DFT results

crystal & symmetry & method & flat-surface solar absorptance [%] & −ε$_1$/ε$_2$ at 633 nm & 633 nm reflectivity [%] & T$_{vis}$ (daylight, 10 nm thick film) [%] & reflectance difference between polarizations at 633 nm [points] & ratio of the second-largest to the largest principal plasma energy \\
\hline
AgAl & P2$_1$3, No. 198 & r2SCAN meta-GGA & 25 & 0.71 & 78 & 10 & 0 & 1 \\